formula & symmetry & functional & remark & net moment m per formula unit [μB] \\
\hline
Ba$_3$Re$_2$O$_9$ & C2 & HSE06 & - & 2.00 \\
AgCuF$_3$ & P6$_3$/mmc & r2SCAN+U & - & 0.00 \\
KPd$_3$Tl$_2$ & P6/mmm & r²SCAN & - & 0.00 \\
Ac$_2$Ge$_3$O$_9$ & I23 & r²SCAN & - & 0.00 \\
BaNiO2 & P3_121 & PBEsol+SOC & - & 1.99 \\
Mn$_2$O$_3$ (manganic oxide) & C2/c & HSE06 & - & 0.00 \\
TiIrO$_4$ & P2$_1$/c & r²SCAN & - & 0.00 \\
MnFe(PO$_4$)$_2$ & Pmc2$_1$ & r2SCAN+U & - & 0.00 \\
RuCo5Cu & P-6m2 & GGA-PBE & another spin order may be lower & 7.33 \\
K$_2$TiN$_2$ & Ibam & r²SCAN & - & 0.00 \\
CaMn4O5 & R-3m & r2SCAN+U & - & 0.00 \\
TiTaFeIr & F$\bar{4}$3m & r2SCAN+rVV10 & - & 1.63 \\
perite (PbBiO$_2$Cl) & - & r2SCAN+rVV10 & - & 0.00 \\
K$_2$LiGdCl$_6$ & Fm$\bar{3}$m & PBE+U & - & 7.0 \\
TiV$_3$ & Fm$\bar{3}$m & r²SCAN & - & 0.9 \\
Sr2TiMnO6 & P4/mmm & GGA-PBEsol & not the ground state & 3.0 \\
Y$_8$CoCu$_2$ & C2/m & r²SCAN & - & 0.93 \\
UPdSn & P6$_3$/mmc & r²SCAN & other calculations of this phase find no net moment & 3.03 \\
LiCu$_3$ZrS$_4$ & P$\bar{4}$3m & GGA-PBE & - & 0.00 \\
NaNiCl3 & R-3 & PBEsol+U+SOC & another spin order may be lower & 2.00 \\
NaIrF$_6$ & R$\bar{3}$m & r²SCAN & another spin order may be lower & 2.0 \\
TiCrCl$_6$ & R3 & rev-vdW-DF2 & other calculations of this phase find no net moment & 4.0 \\
Ge$_2$Te$_3$I$_4$ & P$\bar{3}$m1 & r2SCAN+D4 & - & 0.00 \\
Rb2SeBr6 & Fm-3m & r2SCAN+rVV10 & - & 0.00 \\